Simulation summary

Task: estimate the r2SCAN result for ScSb$_5$O$_{14}$ (space group P2$_1$).
Answer: unit cell volume 464.4 Å³ and number of formula units Z 2